{"formula": "FeMnF6", "sg": "P-3", "case": "transition: Curie", "xc": "HSE06 fit to orders", "Curie-Weiss temperature by the fit to orders in HSE06 [K]": -197}